Calculated properties

Formula & Method & Work of separation (WoS) [J m⁻²] & Smallest cross-interface atomic separation [Å] & Interface dipole Δ [eV] \\
\hline
hexagonal boron nitride (0001)/SrMg2Bi2(10-11) junction & r2SCAN+rVV10 & 0.297 & 2.92 & -0.731 \\